compound & symmetry & theory & remark & result \\
\hline
OsMnSr$_{2}$O$_{6}$ & P4/mmm, #123 & GGA-PBE & another spin order may be lower & total spin moment 2.71 μB/formula unit \\
Mn$_{2}$CoFe & Fm$\bar{3}$m, #225 & GGA-PBEsol & another spin order may be lower & magnetic moment 6.95 μB/formula unit \\
Mn4Co8Ga3Si & R-3m & r²SCAN & the magnetic order is undecided & magnetic moment 17.83 μB/formula unit \\
Nb3GaC & Cmcm & r²SCAN & - & net magnetic moment 0.00 μB per formula unit \\
PtTiSi & Pnma, #62 & BEEF-vdW & - & total spin moment 0.00 μB/formula unit \\
Ta$_{3}$IrBa$_{3}$RbCsO$_{13}$ & Amm2, #38 & r2SCAN+rVV10 & - & magnetic moment 0.00 μB/formula unit \\
La3FeO6 & Cmc21 & r2SCAN+U+rVV10 & - & magnetic moment 5.0 μB/formula unit \\
Ag2TeO3 & P21/c & HSE06 & - & magnetic moment 0.00 μB/formula unit \\
Ra$_{2}$Cs$_{3}$SbBr$_{4}$ & R$\bar{3}$m, #166 & r2SCAN+rVV10 & - & net magnetic moment 0.00 μB per formula unit \\
RuTiS$_{3}$ & Pna2$_{1}$, #33 & r2SCAN+rVV10 & - & total moment μ$_{tot}$ 0.00 μB per formula unit \\
Cd$_{2}$Ni$_{6}$Y$_{11}$ & Cm, #8 & r²SCAN & - & magnetic moment 0.00 μB/formula unit \\
In$_{7}$CuSi$_{4}$F$_{24}$ & P$\bar{4}$3m, #215 & PBE0 & - & net magnetic moment 0.00 μB/formula unit \\
Cr$_{5}$B & Cmcm, #63 & r²SCAN & - & net moment 0.00 μB/formula unit \\
AcCaF$_{5}$ & P4/mmm, #123 & r²SCAN & - & total spin moment 0.00 μB per formula unit \\
Co$_{4}$Ni & I4/m, #87 & LDA & - & net moment per formula unit 6.97 μB \\
GaMn & P2$_{1}$3, #198 & HISS & another spin order may be lower & total spin moment per formula unit 4.15 μB \\
PuP$_{5}$ & P2$_{1}$/m, #11 & r²SCAN & - & magnetic moment 0.00 μB/formula unit \\
RhAu & P4/mmm & LDA (VWN) & - & total magnetic moment 0.00 μB/formula unit \\
NiCa$_{2}$SbO$_{6}$ & P$\bar{1}$, #2 & r2SCAN+U & - & total spin moment per formula unit 1.0 μB \\
Fe$_{10}$ZrSi$_{2}$ & Immm, #71 & r²SCAN & - & magnetic moment per formula unit 23.52 μB \\
Al$_{2}$Fe$_{2}$As$_{2}$O$_{9}$ & Pbam, #55 & r²SCAN & - & total spin moment 0.00 μB/formula unit \\
Mn3Ga4 & P4/mmm & r²SCAN & - & total moment μ$_{tot}$ 3.49 μB per formula unit \\
Co$_{2}$YSiAs & I4mm, #107 & GGA-PBEsol & another spin order may be lower & magnetic moment 0.76 μB/formula unit \\
Co$_{3}$MgGe$_{2}$O$_{8}$ & P$\bar{3}$m1, #164 & r²SCAN & - & total moment μ$_{tot}$ 0.00 μB per formula unit \\